Computed values

Ge1 N4 Sn2 [Pm, monoclinic] / PBEsol / volume of the conventional unit cell (14 atoms): 207.6 Å³ / volume per atom: 14.83 Å³
Ba2 Ni1 Zn1 [R3m, rhombohedral] / r²SCAN+rVV10 / unit cell volume (hexagonal axes): 416.7 Å³ / number of formula units Z: 3 / volume per atom: 34.73 Å³
Ti6HfAl [P-6m2] / optB88-vdW / unit cell volume: 140.3 Å³ / number of atoms in the cell: 8
Ac1 K2 Pa1 Te4 [P2/m, monoclinic] / r²SCAN+rVV10 / volume of the conventional unit cell (Z = 1): 307.5 Å³
InAlNAs [Pmm2] / PBEsol / volume of the unit cell (Z = 1): 72.47 Å³
CdZn3Se2Te2 [P3m1] / Stillinger-Weber (force field) / volume of the conventional unit cell: 213.4 Å³ / number of formula units Z: 1 / volume per atom: 26.67 Å³
Ni2 Pt3 Ru1 [Amm2, orthorhombic] / PBEsol / volume of the unit cell (12 atoms): 159.5 Å³
As1 Cs1 O2 [P3121, trigonal] / LDA / volume of the conventional unit cell: 233.7 Å³ / number of formula units Z: 3
Hf1 Mn3 Pd12 [P4/mmm, tetragonal] / r²SCAN / volume of the unit cell (Z = 1): 241.8 Å³
Nb1 P1 [I41md, tetragonal] / PET-OMAD-S (machine-learned potential) / unit cell volume: 124.6 Å³ / number of atoms in the cell: 8
C3 Ge2 Pb1 Si4 [I-4m2, tetragonal] / PBEsol / conventional cell volume (20 atoms): 311.6 Å³ / volume per atom: 15.58 Å³
Cr1 O6 Sn1 Y1 [Cc, monoclinic] / r²SCAN+U / unit cell volume: 442.4 Å³ / number of formula units Z: 4
Gd1 Ir2 K1 Se6 [P4/mmm, tetragonal] / PET-OMat-S (machine-learned potential) / unit cell volume (Z = 1): 238.3 Å³
Cs1 O7 Rb2 U2 [Cmcm, orthorhombic] / r²SCAN+U / volume of the conventional unit cell: 876.0 Å³ / number of formula units Z: 4
Ca1 Ga1 Sr1 [Pnma, orthorhombic] / r²SCAN / unit-cell volume (12 atoms): 404.5 Å³
Cr1 V4 [R-3m, rhombohedral] / r²SCAN / unit-cell volume (hexagonal axes): 192.4 Å³ / number of atoms in the cell: 15